We ran r2SCAN+rVV10 on orthorhombic V₂O₅ (Pnma, orthorhombic) and found that its unit cell volume (28 atoms) is 346.4 Å³.
We ran DFT-r2SCAN on tetragonal HfZr₃Au₆In₆ (I-42m, tetragonal) and found that its unit cell volume is 639.9 Å³ and its number of formula units Z is 2.
We ran DFT-r2SCAN on MgWO4 (Cmmm) and found that its unit cell volume (12 atoms) is 132.7 Å³.
When cubic Cs₃AlF₆ (Fm-3m, cubic) is calculated with DFT-r2SCAN, the volume of the conventional unit cell (40 atoms) is 795.2 Å³.
We ran r2SCAN+rVV10 on orthorhombic (OF₂)(PF₅) (Amm2, orthorhombic) and found that its unit-cell volume is 263.5 Å³ and its number of formula units Z is 2.
When tetragonal In₂SiClF₅ (I4mm, tetragonal) is calculated with DFT-r2SCAN, the cell volume is 333.4 Å³ and the number of atoms in the cell is 18.
When Hf2PdN (R-3m) is calculated with PET-OMat-S (machine-learned potential), the unit cell volume (hexagonal axes, Z = 3) is 184.7 Å³.
When Sc3RuPt2 (P4/mmm) is calculated with DFT-PBEsol, the unit cell volume (Z = 1) is 100.4 Å³.
We ran DFT-r2SCAN on 2H-SiC (P63mc) and found that its unit cell volume (Z = 2) is 41.32 Å³.
When tetragonal LaMoN₃ (P4mm, tetragonal) is calculated with DFT-r2SCAN, the conventional cell volume is 68.50 Å³, the number of formula units Z is 1 and the volume per atom is 13.70 Å³.
We ran MACE-MPA-0 (machine-learned potential) on orthorhombic BaZn₂O₃ (Immm, orthorhombic) and found that its unit cell volume is 167.2 Å³ and its number of atoms in the cell is 12.
When cubic Cs₃PoF (Pm-3m, cubic) is calculated with DFT-r2SCAN, the unit cell volume (5 atoms) is 206.1 Å³ and the volume per atom is 41.21 Å³.
When orthorhombic Fe₅Ir (Cmmm, orthorhombic) is calculated with PET-OMat-S (machine-learned potential), the cell volume is 148.4 Å³ and the number of formula units Z is 2.
When Mo4Te3 (Pmm2) is calculated with r2SCAN+rVV10, the unit-cell volume (70 atoms) is 1555 Å³.
We ran DFT-r2SCAN on monoclinic CuTaO₃ (C2/m, monoclinic) and found that its conventional cell volume is 549.6 Å³ and its number of formula units Z is 8.
When monoclinic BiInSe₃ (P2₁/m, monoclinic) is calculated with r2SCAN+rVV10, the unit-cell volume is 278.6 Å³, the number of formula units Z is 2 and the volume per atom is 27.86 Å³.